With MACE-MPA-0 (machine-learned potential), we obtain for the Ta-Ir-Ru-Al compound Ta4IrRuAl6 (space group #164) a G_Hill of 85.87 GPa, a Hill Young's modulus EH of 223.4 GPa, a highest zone-center phonon frequency of the computed cell of 446.0 1/cm, a mixing enthalpy with respect to P63/mmc Ta2RuAl3 and P63/mmc Ta2IrAl3 of 0.400 meV/atom, a Voigt-Reuss-Hill Poisson ratio ν_VRH of 0.301 and a polycrystalline longitudinal sound velocity of 5.363 km s⁻¹.

With r2SCAN, we obtain for ordered K0.75Rb0.25F2 (space group #71) a mean interatomic distance between potassium and its 10 nearest neighbouring atoms of 2.768 angstrom.

Calculations on In4SiO8 (space group C2/m) with MACE-MPA-0 (machine-learned potential) yield a lowest optical phonon frequency at Γ (imaginary shown as negative) of -286.2 1/cm.

Calculations on the Mg-Hf-Zr compound MgHf2Zr (space group #123) with r2SCAN yield a size of the Hf NMR quadrupolar coupling CQ of 599 MHz, a frequency of the uppermost Hf NQR line of 128 MHz, a zirconium electric field gradient (Vzz) of -2.60 ×10²¹ V/m², an EFG asymmetry parameter η at the Zr site of 0.00, a size of the Zr NMR quadrupolar coupling CQ of 11.1 MHz and a frequency of the uppermost Zr NQR line of 3.32 MHz.

Calculations on the Zr-Pd-Cu-Al compound ZrPdCuAl (space group #187) with r2SCAN yield a cell volume per atom of 16.2 Å³/atom.

Calculations on electrons in cubic perovskite RbPbF3 (space group Pm-3m) with r2SCAN + spin-orbit coupling yield a largest ratio of power factor to scattering time at 300 K of 2.6 ×10¹⁰ W/(m K² s), a largest ratio of power factor to scattering time at 600 K of 7.1 ×10¹⁰ W/(m K² s) and a largest ratio of power factor to scattering time at 900 K of 13 ×10¹⁰ W/(m K² s).

Calculations on copper scandium tin sulfide (CuScSn2S5) (space group #36) with r2SCAN shifted to the HSE06 gap yield a refractive index na at 589 nm of 3.30, a refractive index at 589 nm for light polarized along b of 3.18 and an index of refraction along c at a wavelength of 589 nm of 3.47.

With r2SCAN + spin-orbit coupling, we obtain for free carriers (electrons) in ordered GeTe0.8Se0.2 (space group #139) (remark: The undoped crystal's own electrons and holes change the coefficient by 10 μV/K or more up to 10¹⁹ per cm³ at 300 K, up to 10²⁰ at 600 K and up to 10²⁰ at 900 K, and the second set's often at heavier doping and lower temperature too. Those values, of which some even have their sign reversed, hang on the gap, and on giving electrons and holes the same relaxation time. r2SCAN usually makes a gap too narrow. HSE06 gives these bands a gap of 0.25 eV) a Seebeck coefficient at 600 K and a carrier concentration of 1e+18 cm⁻³ of 95 μV/K, a Seebeck coefficient at 600 K and a carrier concentration of 1e+20 cm⁻³ of -183 μV/K and a Seebeck coefficient at 600 K and a carrier concentration of 1e+21 cm⁻³ of -104 μV/K.

Calculations on a Pb(110)/ZrGeTe4(010) stack with r2SCAN+rVV10 with HSE06 band edges (remark: this method failed a lab check: a barrier's change between two metals on one substrate) yield an n-type Schottky barrier height of 0.315 eV and a p-type Schottky barrier height of 0.323 eV.

With r2SCAN, we obtain for calcium palladium gallium silicide (Ca2Pd4GaSi3) (space group #115) a dNN(Pd–Si) of 2.40 angstrom, a dNN(Pd–Ga) of 2.51 angstrom and a dNN(Ca–Pd) of 3.18 angstrom.

Calculations on the Li-W-Ru compound LiWRu2 (space group #225) with r2SCAN+DMFT at 600 K with a fixed double counting, paramagnetic yield a paramagnetic DMFT band gap of 0.0 eV, a m*/m_band (DMFT) of 1.06 and a DMFT persistent local moment of 0.00 μ_B.

Calculations on potassium platinum protactinium telluride (KPtPaTe3) (space group #63) with HSE06 yield a calculated band gap of 0.94 eV.

Calculations on ordered In0.75Ga0.25N (space group #186) with the study of doping limits (r2SCAN+rVV10, against HSE06's band edges) yield an n-type doping limit (E_CBM − EF) of -2.47 eV and a p-type Fermi level limit above Ev of 0.23 eV.

Calculations on ruthenium boride (Ru2B) (space group #136) with HSE06 yield a cell volume per atom of 12.4 Å³/atom.

Calculations on SrMgOTe (space group P63mc) with r2SCAN+D3(BJ)-ATM yield a lowest optical phonon frequency at Γ (imaginary shown as negative) of 55.57 1/cm, an ε∞ (isotropic average) of 4.444, a polarization-averaged long-wavelength refractive index of 2.108 and an optical birefringence (extraordinary minus ordinary) of -0.135.

With r2SCAN+rVV10, we obtain for francium rubidium iodide (FrRb4I5) (space group #166) a francium electric field gradient (Vzz) of -8.77 ×10²¹ V/m² and an EFG asymmetry parameter η at the Fr site of 0.00.